First-principles data

r²SCAN+rVV10 run on film of rhombohedral Cr2O3(0001) on hexagonal BN(0001) finished: work of separation W_sep = 0.404 J m-2, smallest cross-interface atomic separation = 2.66 Å, interfacial dipole shift = 0.627 eV